Calculated properties

r2SCAN+U+rVV10 predicts that CsAgMn2I8 (R-3) has an electric field gradient V_zz at Cs of 1.68 ×10²¹ V/m², a η of the EFG at Cs of 0.00, a magnitude of the Cs quadrupole coupling constant of 0.140 MHz, a highest nuclear quadrupole resonance frequency of cesium of 0.030 MHz, an electric field gradient V_zz at Ag of -0.61 ×10²¹ V/m² and a η of the EFG at Ag of 0.00. r2SCAN + spin-orbit coupling gives chalcopyrite GaAlP₂ an intrinsic Seebeck coefficient along the a axis at 900 K of -167 μV K⁻¹ and a Seebeck coefficient along c at zero doping and T = 900 K of -131 μV K⁻¹. DFT (r2SCAN) predicts that Pd7 Sn1 (Fm3̄m, cubic) has a plasma frequency ω_p of 3.54 eV, an RMS Fermi velocity of 2.67 ×10⁵ m/s and a bulk resistivity × electron mean free path of 12.2 ×10⁻¹⁶ Ω m². r2SCAN+rVV10 predicts that As1 F3 Mn1 Pt2 (P4/nmm, tetragonal) has a heat of formation of -1.45 eV/atom. hybrid DFT (HSE06) gives the beryllium-beryllium pair (BeAl–BeAl) in wurtzite AlN a (1-/2-) double acceptor level above the valence band of 1.89 eV and a (1-/2-) double acceptor level below the conduction band of 3.70 eV. DFT (r2SCAN) gives double perovskite Ba₂CuOsO₆ a crystal density of 7.74 g/cm^3, an energy relative to the most stable decomposition products of 13 meV atom⁻¹, a cohesive energy (E_coh) of 5.23 eV/atom and a DOS(E_F) of 0.63 per eV per atom. DFT (r2SCAN) predicts that Ga1 Mg2 Zn1 (P2₁/m, monoclinic) has a small-sphere absorption in water over the 400–700 nm range of 7.3 μm²/μm³ and a small-sphere absorption in water over the 700–1350 nm range of 3.3 μm²/μm³. r2SCAN+U gives Cr1 Ge1 O6 Rh1 (P4₂nm, tetragonal) an atomic volume of 9.8 Å³ per atom. r2SCAN+rVV10 predicts that At1 Br1 Ga2 (C2/m, monoclinic) has a heat of formation of -0.42 eV/atom. hybrid DFT (HSE06) gives B2Al3NP4 (R3m) a calculated band gap of 0.77 eV. r2SCAN+rVV10 gives Bi12 Pt4 Sr1 (Im3̄, cubic) a bare Drude plasma energy of 3.62 eV, an energy of the lowest plasmon mode of 12.67 eV, a −ε_1/ε_2 at 633 nm of 0.27, a solar absorptance at zero transmittance of 36 %, a luminous transmittance T_lum for a 10 nm thin film of 20 % and a ⟨ε_2^inter⟩ (800–2500 nm) of 44. PET-OMat-S (machine-learned potential) predicts that VTi2SiC4 (P3m1) has a lowest ω_opt(Γ) (< 0 if imaginary) of 97.88 cm⁻¹. MS2 gives hexagonal VB₂ a D(E) averaged from about 0.4 eV below to about 0.4 eV above E_F of 0.394 states/eV per atom. GW (G0W0@r2SCAN) predicts that Bi1 Cu1 O1 Se1 (P4/nmm, tetragonal) has a renormalisation factor Z at the valence-band maximum of 0.72 and a renormalisation factor Z at the conduction-band minimum of 0.80. r2SCAN+rVV10 predicts that Ba2 Cu1 S3 (Immm, orthorhombic) has a spectral reflectance R(λ) at 450 nm of 19 %, a spectral reflectance R(λ) at 550 nm of 19 %, a spectral reflectance R(λ) at 633 nm of 18 % and a spectral reflectance R(λ) at 650 nm of 17 %. hybrid DFT (HSE06) predicts that As3 In5 P2 (Cm, monoclinic) (under an applied pressure of 6 GPa) has an atomic volume of 25.2 Å³ per atom. DFT (r2SCAN) predicts that the (110) surface plane of F4 Li1 Sb1 (P2₁3, cubic) (top layer SbF, then F, from the bulk band edges) has a surface ionisation energy of 7.84 eV. r2SCAN+rVV10 predicts that O8 Pb2 Pt3 (C2/m, monoclinic) has an atomic volume of 14.4 Å³ per atom. DFT-PBEsol gives Ba1 Bi1 Sb1 Zn1 (I4/mmm, tetragonal) a C33 of 47.51 GPa, a C44 of 23.05 GPa, a Hill-averaged Poisson ratio of 0.259, a polycrystalline P-wave velocity of 3.087 km/s, a polycrystalline transverse sound velocity of 1.762 km/s and a Debye temperature from elastic constants of 187.9 K. DFT (r2SCAN) predicts that Cs2 F6 Li2 Zn1 (R3̄m, rhombohedral) has a Li–F nearest-neighbor distance of 1.78 Å, a Zn–F nearest-neighbor distance of 2.06 Å and a Cs–F nearest-neighbor distance of 3.07 Å. r2SCAN+rVV10 gives S4 Sn1 Sr3 (I4/mmm, tetragonal) an electron occupation of the 5s subshell per tin atom of 1.9, a centroid of the occupied Sn 5s PDOS (E_VBM = 0) of -5.86 eV, an electron occupation of the 5p subshell per tin atom of 1.7, an electron occupation of the 3p subshell per sulfur atom of 5.2 and a centroid of the occupied S 3p PDOS (E_VBM = 0) of -2.74 eV. DFT (r2SCAN) gives In2 Ir1 La6 (P6̄2m, hexagonal) a La–Ir nearest-neighbor distance of 2.93 Å and a La–In nearest-neighbor distance of 3.43 Å. DFT (r2SCAN) predicts that Lu3CuO6 (P-1) has an optical dielectric constant of 5.92, a lattice contribution to the static dielectric constant of 10.4, an optical refractive index of 2.43, a birefringence Δn of 0.582, a below-gap reflectance of 0.174 and an electronic polarizability of 18.1 Å³ per formula unit. DFT (r2SCAN) predicts that Au3 Rh1 Zr2 (P4mm, tetragonal) has an electric field gradient V_zz at Rh of -7.59 ×10²¹ V/m² and a η of the EFG at Rh of 0.00. r2SCAN+rVV10 gives Ba1 Cd1 S2 (Pnma, orthorhombic) a heat of formation of -1.63 eV/atom. hybrid DFT (HSE06) gives N on O's site next to Ti on Hf's site in HfSiO4 (I41/amd) a binding energy (N_O′ + Ti_Hf′′ -> (N_O-Ti_Hf)′′′, energy cost of separating the pair) of -1.11 eV. r2SCAN+rVV10 gives Hg1 Mg1 Se2 (R3m, rhombohedral) a 298 K rms displacement ⟨u_c²⟩^(1/2) of magnesium atoms of 0.146 Å, a 298 K rms displacement ⟨u_⊥c²⟩^(1/2) of magnesium atoms of 0.140 Å, a 298 K rms displacement ⟨u_c²⟩^(1/2) of mercury atoms of 0.194 Å, a 298 K rms displacement ⟨u_⊥c²⟩^(1/2) of mercury atoms of 0.209 Å, a 298 K rms displacement ⟨u_c²⟩^(1/2) of selenium atoms of 0.142 Å and a 298 K rms displacement ⟨u_⊥c²⟩^(1/2) of selenium atoms of 0.147 Å. r2SCAN+rVV10 gives a film of cubic PrMg₂ (111) on InSe (0001) (P6₃/mmc) a shortest distance across the interface of 2.52 Å and an interfacial dipole shift of -1.81 eV. DFT-PBEsol predicts that Sc5AuAg4 (P4/mmm) has an incompressibility of 96 GPa. rVV10 predicts that a neutral Te-on-Cu antisite (11-fold site) in Cu2Te (C2/m) (24-atom cell) has a D(E) averaged from about 0.4 eV below to about 0.4 eV above E_F of 0.316 states/eV per atom. DFT (r2SCAN) gives Au1 Fe4 (I4/m, tetragonal) a small-sphere absorption in water over the 400–700 nm range of 18 μm²/μm³ and a small-sphere absorption in water over the 700–1350 nm range of 5.0 μm²/μm³. r2SCAN with HSE06 band edges predicts that the oxygen self-interstitial (Oᵢ) in xenotime-type ScAsO₄ (Δμ at the growth limit of lowest defect ΔH_f) (remark: further charges may be stable) has a charge-state +1 formation energy (E_F at the VB maximum) of 2.17 eV, a charge-state 0 formation energy (E_F at the VB maximum) of 3.64 eV and a charge-state -1 formation energy (E_F at the VB maximum) of 6.50 eV.